Computed values

1. GaMnFe2 (space group No. 225): BLYP unit cell volume (Z = 4) 191.8 Å³
2. TlYTeSe (space group R-3m): r²SCAN+rVV10 unit cell volume (hexagonal axes, Z = 6) 751.9 Å³, volume per atom 31.33 Å³